[r²SCAN] Sc₃Fe₂Ga₆ (Pnma): magnetic moment = 0.00 μB/formula unit
[TPSS] NbRuFe₄ (F4̄3m): magnetic moment = 8.22 μB/formula unit
[r2SCAN+rVV10] CuGaGeS₄ (I4̄): magnetic moment = 0.00 μB/formula unit
[r2SCAN+U] TlFeO₂ (R3̄c): magnetic moment = 0.00 μB/formula unit
[r2SCAN+U+rVV10] MnInF₃ (P1̄): magnetic moment = 0.00 μB/formula unit
[r²SCAN] YRh6SnB2 (Fm-3m): magnetic moment = 0.00 μB/formula unit
[r2SCAN+rVV10] ZnSc2S4 (Fd-3m): magnetic moment = 0.00 μB/formula unit
[HSE] La₂Mn₂O₃S₂ (I4/mmm) (remark: not the ground state): magnetic moment = 10.00 μB/formula unit
[PBEsol+SOC] NaErCl₄ (P2/c) (remark: other calculations of this phase find no net moment): magnetic moment = 2.85 μB/formula unit
[r2SCAN+rVV10] NaAg4F5 (I4/m): magnetic moment = 0.00 μB/formula unit
[r²SCAN] Bi₂CuFeO₆ (R3): magnetic moment = 3.0 μB/formula unit
[r²SCAN] SrCaNp₂O₈ (P2/c): magnetic moment = 0.00 μB/formula unit